Calculated properties

Crystal  Space group  System  Method  Remark  Bulk modulus B [GPa]
SrAgF4  #140  -  r2SCAN  -  67
HfTiN  #65  -  r2SCAN  -  208
In2SnGeTe4  #10  -  r2SCAN  -  46
TiRh3In2  P4/mmm  -  PBEsol  -  181
Cu12ZnGa3  #123  -  r2SCAN  -  149
CaPt2Al  #59  -  r2SCAN  -  72
CaIn2F6  #15  -  r2SCAN  -  70
CuMg14NiO16  #47  -  r2SCAN+U  -  170
NaBTiO4  #82  -  PBEsol  -  61
HfTiCN  #10  -  PET-OMat-S (machine-learned potential)  -  248
La2MnIr4Ge3  #115  -  r2SCAN  -  154
Ca4RuSi  P4/nmm  -  PBEsol  -  29
potassium tetrafluorochlorate (KClF4)  #140  -  r2SCAN+rVV10  -  28
Li(NH3)B3H8  #9  -  r2SCAN+rVV10  -  10
Y6NiSb2  #189  -  r2SCAN+rVV10  -  66
Ga2SeSTe  Cc  -  PBEsol  -  26
Li2BaSrSb2  #164  -  PET-OMAD-S+D3(BJ) (machine-learned potential)  -  34
C2H14CuF8N2O4V2  #2  -  r2SCAN+U+rVV10  -  40
ScHfRh2  #123  -  r2SCAN  -  161
SrIr4Ge5As  #23  no spin  r2SCAN  -  151
Ti3TaAl2C2  #156  -  r2SCAN  -  162
ZrV2C2  R-3m  -  PET-OMAD-S (machine-learned potential)  -  190
W4S2TeSe5  #8  -  rVV10  doubtful: it relaxed to a cell whose proportions differ from the given one's by over 8%  51
Mo3Mn3B8  #25  -  r2SCAN  -  266
Ba6SrBi3F8  #123  -  r2SCAN+rVV10  -  44
Sc2SeP  #194  -  MACE-MPA-0 (machine-learned potential)  -  84
HgCd3SSe3  Cm  -  Stillinger-Weber (force field)  -  55
CaYPS  #160  -  r2SCAN  -  70
Sc2NiPt  Fm-3m  -  r2SCAN  -  135
In2Ga2S3Se3  #146  -  PBEsol  -  73
Rb5NaO2Te  #123  -  PBEsol  -  19
Rb6Tl3AsP2  C2  -  PBEsol  -  16